Calculated properties

r²SCAN run on Ca2Cu3O5 (space group Immm) (remark: has imaginary modes) finished: most negative phonon frequency = -176 cm-1, largest phonon frequency in the Brillouin zone = 648 cm-1, highest zone-center longitudinal optical phonon frequency = 648 cm-1
r2SCAN+U run on SrSnVF₆ (space group P3̄1c, no. 163) (remark: has imaginary modes) finished: most negative phonon frequency = -102 cm-1, largest phonon frequency in the Brillouin zone = 452 cm-1, highest zone-center longitudinal optical phonon frequency = 452 cm-1